Simulation summary

Calculations on Ga₃B₅In₄P₈As₄ (C2) with DFT-r2SCAN yield an average distance from Ga to its 4 nearest neighbors of 2.388 angstrom and an average distance from B to its 4 nearest neighbors of 2.095 angstrom.